## BaSrCrTaO$_6$ (space group F$\bar{4}$3m), at 8 GPa
MACE-MPA-0 (machine-learned potential) results
remark: not the ground state
lowest zone-center optical phonon frequency (negative if imaginary): 12.63 cm-1

## PtTeSe$_4$ (space group C2/m), missing tellurium atom
r2SCAN+rVV10 with HSE06 band edges results
remark: further charges may be stable
number of unpaired electrons in the 0 charge state: 0.00
number of unpaired electrons in the -1 charge state: 1
number of unpaired electrons in the -2 charge state: 0.00

## CuFeAtO$_6$ (space group P4$_2$nm)
r2SCAN+U results
plasma frequency: 1.51 eV
√⟨v_F²⟩: 2.35 ×10⁵ m/s
ρλ: 52.8 ×10⁻¹⁶ Ω m²
minimum unscreened plasma frequency: 0.82 eV
maximum plasma energy ħω_p: 1.76 eV
resistivity scaling figure of merit ρλ for the best axis: 39.7 ×10⁻¹⁶ Ω m²

## CdZnTe2 (space group P-4m2)
r2SCAN+rVV10 results
shortest Zn–Te bond length: 2.65 Å
shortest Cd–Te bond length: 2.80 Å

## K2PbUSe4 (space group P2/m)
r2SCAN+rVV10 results
CBM effective mass: 5.60 m₀

## AgIrS$_2$ (space group P2$_1$/m), p-type carriers
HSE06 with spin–orbit coupling results
Seebeck coefficient S at T = 300 K and doping concentration 1e+18 cm⁻³: 643 μV K⁻¹
Seebeck coefficient S at T = 300 K and doping concentration 1e+19 cm⁻³: 445 μV K⁻¹
Seebeck coefficient S at T = 300 K and doping concentration 1e+20 cm⁻³: 248 μV K⁻¹
Seebeck coefficient S at T = 300 K and doping concentration 1e+21 cm⁻³: 67 μV K⁻¹

## Na$_3$Tl$_2$InO$_6$ (space group C2/m)
r2SCAN shifted to the HSE06 gap results
theoretical absorption onset relative to the band gap: 0.67 eV
direct absorption edge (α = 10 μm⁻¹): 3.40 eV
direct optical absorption coefficient α at λ = 589 nm: 0.00 per μm
ideal solar cell efficiency for a 0.5 μm thick absorber with direct absorption only: 6.6 %

## CuIrS$_4$ (space group P2$_1$/c)
HSE06 results
theoretical energy gap including spin-orbit interaction: 0.00 eV

## K$_2$SrUTe$_4$ (space group P2/m)
r2SCAN+rVV10 results
Bader partial charge averaged over K sites: 0.80 e
Bader partial charge averaged over Sr sites: 1.47 e
Bader partial charge averaged over U sites: 1.83 e
Bader partial charge averaged over Te sites: -1.22 e

## In3Te (space group R-3m), (10-11) surface
r2SCAN+rVV10 results
E$_{vac}$ − E$_F$: 4.24 eV

## Rb$_2$CrSe$_2$ (space group Ibam)
r2SCAN+rVV10 results
mean atomic volume: 32.1 Å^3/atom

## ZrSn$_2$SSe$_5$ (space group P3m1)
rVV10 results
remark: without LO-TO splitting
ω$_{max}$(Γ): 281 cm-1

## CaYAgS3 (space group Cmcm)
r2SCAN results
E(VB) − E(VB−1): 0.06 eV

## Ta3Ge (space group P42/n)
r2SCAN results
net spin moment: 0.00 Bohr magnetons per atom

## Hf$_5$GeN$_8$ (space group R$\bar{3}$m)
HSE06 results
remark: doubtful: it includes the strain energy of another functional's geometry
energy of mixing ΔE$_{mix}$ (reference states: Ge$_3$N$_4$ and Hf$_3$N$_4$, both in space group Fd$\bar{3}$m): 111.5 meV/atom

## SrCo$_3$(PO$_4$)$_3$ (space group Imma)
r2SCAN+U results
1D u$_{rms}$(Sr) at 298 K: 0.089 Å
1D u$_{rms}$(Co) at 298 K: 0.072 Å
1D u$_{rms}$(P) at 298 K: 0.064 Å
1D u$_{rms}$(O) at 298 K: 0.083 Å

## Y2Ti2O5Te2 (space group I4/mmm)
r2SCAN+rVV10 results
E$_f$: -2.96 eV/atom

## HfO2 (space group Pca21), Al on Hf's site next to La on Hf's site
HSE06 results
pairing energy (positive means attraction) for Al$_{\mathrm{Hf}}^{-1}$ + La$_{\mathrm{Hf}}^{-1}$ → (Al$_{\mathrm{Hf}}$–La$_{\mathrm{Hf}}$)$^{-2}$: 0.20 eV

## CrGe (space group P213), +0.5% biaxial strain in the (001) plane
r2SCAN results
lowest zone-center optical phonon frequency (negative if imaginary): 118.0 cm-1

## V$_4$AlC$_2$Sb (space group P$\bar{6}$m2)
r2SCAN results
Sb 5s PDOS per atom integrated over occupied states: 1.6
centre of gravity of the occupied Sb 5s states with respect to the Fermi energy: -10.42 eV
Sb 5p PDOS per atom integrated over occupied states: 3.4

## PbB$_2$Se$_4$ (space group I422)
GW (G0W0 from r2SCAN) results
theoretical VBM–CBM gap: 2.26 eV

## Cs$_2$Pt$_3$Se$_4$ (space group Fmmm)
r2SCAN+rVV10 results
formation energy relative to the convex hull: 0.0 meV/atom
cohesive energy (E$_{coh}$): 4.23 eV/atom
density ρ: 7.56 g cm⁻³
E$_{form}$ (SOC): -0.788 eV/atom

## 211 MAX phase Ta$_2$AlC, cobalt-on-tantalum substitution, 1/16 substitution
r2SCAN results
substitution energy: 2.49 eV

## chalcopyrite ZnSnP2 (space group I-42d), interstitial P
r2SCAN with HSE06 band edges results
number of unpaired electrons in the +1 charge state: 0.00
number of unpaired electrons in the 0 charge state: 1
number of unpaired electrons in the -1 charge state: 0.00

## MgBeSe$_2$ (space group Cm)
r2SCAN results
remark: signs depend on the cell's orientation
piezoelectric charge constant (d$_{31}$): -0.4 pC/N
piezoelectric charge constant (d$_{32}$): 0.5 pC/N
piezoelectric charge constant (d$_{33}$): -0.3 pC/N
piezoelectric charge constant (d$_{35}$): -1.2 pC/N

## amorphous SiO$_2$/largely crystalline HfO$_2$ stack with an Sc–Sm oxide layer, 75% Sc and 25% Sm
r2SCAN results
remark: a learned potential made the glass
threshold voltage shift: -0.193 V
thickness added by the inserted layer: 2.278 Å
energy per cation relative to the crystalline oxide: 0.087 eV

## AgPbCuO$_4$ (space group Imma)
HSE06 results
theoretical VBM–CBM gap: 0.85 eV

## Fe$_4$CoGa (space group P4/mmm), (101) slab, t$_{film}$ = 10.8 Å
N12 results
density of states N(E) averaged over approximately E$_F$ ± 0.2 eV: 0.812 states/eV per atom
degree of spin polarisation around E$_F$: -53.38 %
maximum site-projected spin moment: 2.783 μ_B

## MgZn3SSe3 (space group Cm), (010) surface, 8.0 Å film
LDA results
surface EA: 4.04 eV

## TiO$_2$-GeO$_2$-Ta$_2$O$_5$ glass (38.6 mol% GeO$_2$ and 17 mol% Ta$_2$O$_5$, balance TiO$_2$)
r2SCAN+rVV10 results
remark: a learned potential made the glass
density ρ: 4.933 g cm⁻³
modulus of elasticity: 72.0 GPa
⟨CN_cation⟩: 4.89
mean bond length ⟨d⟩: 1.869 Å
energy of formation: -2.68 eV/atom

## Pnma BaCO$_3$(001)/P6$_3$mc GaN(10$\bar{1}$0)
r2SCAN+rVV10 with HSE06 band edges results
VBM of BaCO$_3$ relative to GaN: -1.35 eV
CBM of BaCO$_3$ relative to GaN: 1.71 eV

## CaTiPt$_2$Al (space group I$\bar{4}$m2)
HISS results
lowest zone-center optical phonon frequency (negative if imaginary): 108.5 cm-1